First-principles data

PBE run on V5Ni4Si4 (I4/m) finished: cell volume (Z = 2) = 323.2 Å³
r²SCAN+rVV10 run on orthorhombic BeBrCl (Ima2) finished: cell volume = 292.1 Å³, number of atoms in the cell = 12
r²SCAN run on Ga2AlN3 (Imm2) finished: cell volume (Z = 2) = 132.6 Å³, volume per atom = 11.05 Å³
r²SCAN+U run on tetragonal Mg₂₄Zn₄Ni₃GeO₃₂ (I4/mmm) finished: cell volume = 1213 Å³, number of atoms in the cell = 128